Q: What does HSE06+SOC give for holes in Ba3(PO4)2 [R-3m]?
A: The highest power factor normalised by the relaxation time at 300 K is 13 ×10¹⁰ W/(m K² s), the highest power factor normalised by the relaxation time at 600 K is 21 ×10¹⁰ W/(m K² s) and the highest power factor normalised by the relaxation time at 900 K is 21 ×10¹⁰ W/(m K² s).

Q: What does r2SCAN meta-GGA give for SrF$_3$ [P2$_1$/m, monoclinic]?
A: The net spin moment is 0.00 μB/atom.

Task: estimate the r2SCAN meta-GGA result for ZrTiFe [Imma, orthorhombic].
Answer: bulk elastic modulus 109 GPa

Q: What does r2SCAN meta-GGA give for CdH$_2$Se$_2$O$_8$ [P2$_1$/c, monoclinic]?
A: The enthalpy of formation is -0.86 eV/atom.

Task: estimate the r2SCAN meta-GGA result for Ca$_2$Pd$_2$Al [C2/c, monoclinic].
Answer: average volume per atom 21.6 Å^3/atom

Q: What does r2SCAN meta-GGA give for InTiWN$_2$ [Amm2, orthorhombic]?
A: The average volume per atom is 13.8 Å^3/atom.

Q: What does r2SCAN+U give for FeTi3TaO10 [Fdd2]?
A: The net spin moment is 0.00 μB/atom.

Task: estimate the r2SCAN meta-GGA result for the interface between Re and AlGaAs$_2$(001).
Answer: interfacial energy 1.60 J m-2